AgNbSe3 (Cmcm, orthorhombic) was studied in DFT-LDA (remark: doubtful: it includes the strain energy of another functional's geometry), where its E_f equals -0.55 eV per atom.
α-NaVO2 was studied in r²SCAN, where its E_f equals -2.40 eV per atom.
Within r²SCAN, Ca3Mg2Cu7 (R-3m, rhombohedral) is found to have an E_f of -0.06 eV per atom.
Zn4HfGeO8 (C2/m) was studied in GGA-PBEsol, where its E_f equals -1.94 eV per atom.
Within r²SCAN, NaScTe2 (R-3m) is found to have an E_f of -1.42 eV per atom.
Within r2SCAN+U, Cu3FeO6 (Ibca) is found to have an E_f of -0.76 eV per atom.
LaGa3O6 (Pbca, orthorhombic) was studied in r²SCAN, where its E_f equals -2.50 eV per atom.
Sc3ZrIn4 (Pmma, orthorhombic) was studied in r²SCAN, where its E_f equals -0.49 eV per atom.
Within HSE, Ta4Nb3 (P6/mmm) is found to have an E_f of 0.09 eV per atom.
Within r2SCAN+U, Be2Mn3O8 (R-3m, rhombohedral) is found to have an E_f of -2.08 eV per atom.
K3ScF6 (C2/m, monoclinic) was studied in GGA-PBEsol, where its E_f equals -3.31 eV per atom.
BaY2S2 (I4/mmm, tetragonal) was studied in GGA-PBEsol, where its E_f equals -1.38 eV per atom.
SrLaAlO4 (I4mm) was studied in WC, where its E_f equals -3.38 eV per atom.
Nb3Fe3Ni3InGa2 (Imm2) was studied in r²SCAN, where its E_f equals -0.17 eV per atom.
Within r2SCAN+rVV10, RbK2Tl3Cl6 (C2/m) is found to have an E_f of -1.73 eV per atom.
A random alloy of Mg0.877Zn0.123O (Fm-3m) was studied in r²SCAN, where its E_f equals -2.80 eV per atom.
Within TM, YGa3 (I4/mmm, tetragonal) (remark: doubtful: it includes the strain energy of another functional's geometry) is found to have an E_f of -0.55 eV per atom.
Within HSE, La3V2O7 (I4/mmm, tetragonal) (remark: not the ground state; doubtful: it includes the strain energy of another functional's geometry) is found to have an E_f of -3.17 eV per atom.
Within r²SCAN, Pb2SmAl3O8 (Pn-3m, cubic) is found to have an E_f of -2.81 eV per atom.
Sc5CuS8 (F-43m) was studied in PET-OMAD-S+D3(BJ) (machine-learned potential), where its E_f equals -1.85 eV per atom.
KIn3S5 (C2/m) was studied in r²SCAN, where its E_f equals -0.94 eV per atom.
Within r²SCAN, YGa3Ge (P-1, triclinic) is found to have an E_f of -0.46 eV per atom.
ScIrIn5 (P4/mmm) was studied in r²SCAN, where its E_f equals -0.39 eV per atom.
spinel MgCo2O4 was studied in r²SCAN, where its E_f equals -1.88 eV per atom.
Ca2Au3Bi (P6/mmm, hexagonal) was studied in PET-OMAD-S (machine-learned potential), where its E_f equals -0.62 eV per atom.
Ni4TiGeO8 (F-43m) was studied in r2SCANh, where its E_f equals -2.00 eV per atom.
IrRh5Si4 (C2/m, monoclinic) was studied in MACE-MPA-0 (machine-learned potential), where its E_f equals -0.78 eV per atom.
Pd7Sb (Fm-3m, cubic) was studied in r²SCAN, where its E_f equals -0.23 eV per atom.
TbBO3 (Ama2) was studied in r²SCAN, where its E_f equals -3.30 eV per atom.
Within r2SCAN+rVV10, MgGeBr4 (C2/m, monoclinic) is found to have an E_f of -1.12 eV per atom.
Within r²SCAN, Fe6AlGe (P4/mmm) is found to have an E_f of -0.13 eV per atom.
Within r2SCAN+U, Li2Cu2F5 (P-1, triclinic) is found to have an E_f of -2.25 eV per atom.